Computed values

At the r2SCAN+rVV10 level, amorphous Si₀.₈₁La₀.₁B₀.₀₉O₀.₃₂N₁.₀₆ (remark: a learned potential made the glass) shows a density (d) of 3.272 g/cm³, an elastic modulus of 160.815 GPa, a mean number of nearest neighbours around a cation of 4.149, a mean nearest-neighbour bond distance of 1.842 angstrom and a formation energy of -1.510 eV/atom.
At the r2SCAN level, trigonal RbAg₃Se₂ [P3̄m1] (on the lattice of CsAg3Se2) shows a computed band-gap energy of 2.13 eV.
At the r2SCAN+rVV10 level, tetragonal Cs₄HfSe₄ [I4̄2m] shows an E_hull of 29 meV per atom, a cohesion energy of 3.82 eV/atom, a theoretical density of 4.54 g/cm³ and an energy of formation including the spin-orbit interaction of -1.527 eV/atom.
According to r2SCAN, tetragonal Ir₂InSi₂ [I4/mmm] has a n(Ir 5d) per atom summed over filled states of 8.1, a barycentre of the filled part of the Ir 5d band referenced to the Fermi energy of -3.94 eV, a n(In 5s) per atom summed over filled states of 1.2, a barycentre of the filled part of the In 5s band referenced to the Fermi energy of -6.14 eV, a n(In 5p) per atom summed over filled states of 2.1 and a barycentre of the filled part of the In 5p band referenced to the Fermi energy of -3.82 eV.
According to r2SCAN, triclinic BaAu₆Ge₄ [P1] has a main component V_zz of the EFG tensor at Ba of 2.22 ×10²¹ V/m², an EFG asymmetry parameter η at the Ba site of 0.91, a magnitude of the Ba quadrupole coupling constant of 12.7 MHz and a highest NQR transition frequency for Ba of 7.15 MHz.
At the r2SCAN+rVV10 level, tetragonal Ga₄GeSb₂Se [I4̄2m] shows a formation energy from the elements of -0.25 eV/atom.
According to HSE06, tetragonal SrB₂C₂ [I4/mcm] has a computed band-gap energy of 0.87 eV.
According to r2SCAN, Ba5Pt2Sn [I4/mcm] has a formation energy from the elements of -0.76 eV/atom.
At the r2SCAN+rVV10 level, the Nb(110)–Sr-terminated SrZrO₃(101) (orthorhombic perovskite structure) interface shows an interlayer distance at the interface of 2.46 angstrom.
According to r2SCAN, SrPdPtGa2 [P4/nmm] has a density of states at the Fermi energy of 0.46 per eV per atom.
According to r2SCAN, orthorhombic CdInNO [Pmc2₁] (on the lattice of ZnInNO) has a lowest optical-branch frequency at the BZ center (negative for an imaginary mode) of 23.22 cm⁻¹.
According to r2SCAN, rhombohedral Ca₂LaZn₂Ga₂ [R3̄m] has a main component V_zz of the EFG tensor at Ca of 1.43 ×10²¹ V/m², an EFG asymmetry parameter η at the Ca site of 0.00, a magnitude of the Ca quadrupole coupling constant of 1.41 MHz, a highest NQR transition frequency for Ca of 0.303 MHz, a main component V_zz of the EFG tensor at La of 1.41 ×10²¹ V/m² and an EFG asymmetry parameter η at the La site of 0.00.
At the r2SCAN+rVV10 level, orthorhombic Na₃Ba₂YbBiSb₂ [Amm2] shows a magnitude of the Bi quadrupole coupling constant of 141 MHz, a highest NQR transition frequency for Bi of 23.5 MHz, a main component V_zz of the EFG tensor at Sb of 2.86 ×10²¹ V/m², an EFG asymmetry parameter η at the Sb site of 0.35, a magnitude of the Sb quadrupole coupling constant of 37.6 MHz and a highest NQR transition frequency for Sb of 11.0 MHz.
According to r2SCAN+rVV10, monoclinic Cs₃AlP₂ [P2₁/c] has a ⟨V_Bader⟩(Cs) of 39.9 Å³, a ⟨V_Bader⟩(Al) of 9.3 Å³ and a ⟨V_Bader⟩(P) of 46.4 Å³.
At the r2SCAN level, orthorhombic Fe₂Ni [Immm] shows a computed band-gap energy of 0.00 eV.
At the r2SCAN level, hexagonal BaAg₆Al₄ [P6̄m2] shows a ⟨V_Bader⟩(Ba) of 25.8 Å³, a ⟨V_Bader⟩(Ag) of 22.8 Å³ and a ⟨V_Bader⟩(Al) of 13.6 Å³.
According to r2SCAN with HSE06 band edges, Ga on Se's site in chalcopyrite CuGaSe2 [I-42d] has a number of unpaired electrons (q = 0) of 1 and a number of unpaired electrons (q = -1) of 0.00.
According to r2SCAN, BaCaN4 [C2] (-3% biaxial strain in the (001) plane, other dimensions held) (remark: without LO-TO splitting) has an ω_max(Γ) of 1623 cm⁻¹.
According to r2SCAN+U and HSE06, orthorhombic Ag₂NiInF₇ [Imma] (remark: has imaginary modes) has an optical dielectric constant of 2.48, a refraction index of 1.57, a double refraction of 0.023, a reflectivity below the band gap of 0.050, an electronic polarizability α_e of 12.2 Å³ per formula unit and a highest polar LO phonon frequency of 546 cm⁻¹.
According to r2SCAN + SOC, holes in the valence band of tetragonal AgAl₃As₂Se₂ [P4̄m2] has a Seebeck coefficient (1e+18 cm⁻³ doping, 600 K) of 712 μV/K, a Seebeck coefficient (1e+19 cm⁻³ doping, 600 K) of 514 μV/K, a Seebeck coefficient (1e+20 cm⁻³ doping, 600 K) of 320 μV/K and a Seebeck coefficient (1e+21 cm⁻³ doping, 600 K) of 142 μV/K.
According to r2SCAN, rhombohedral Ca₄TiTa₃N₈ [R3̄m] has a mean Bader charge on calcium atoms of 1.37 e, a mean Bader charge on titanium atoms of 1.94 e, a mean Bader charge on tantalum atoms of 2.37 e and a mean Bader charge on nitrogen atoms of -1.82 e.
At the HSE06 level, trigonal EuMg₅Sb₄ [P3̄m1] shows a computed smallest direct band-gap energy E_g,dir of 1.44 eV.
At the r2SCAN+rVV10 level, Ba3AlS4Cl [Pnma] shows a formation energy from the elements of -2.34 eV/atom.
According to r2SCAN, Na3IrCl6 [P21/c] has an E_hull of 26 meV per atom, a cohesion energy of 3.34 eV/atom, a theoretical density of 3.54 g/cm³ and an energy of formation including the spin-orbit interaction of -1.529 eV/atom.